When Al1 Mn1 Si1 [Pnma] is calculated with r2SCAN, the strongest infrared line is 321 cm-1, the strongest infrared line's intensity is 1207 km/mol, the total infrared intensity is 4805 km/mol and the highest polar longitudinal frequency is 520 cm-1.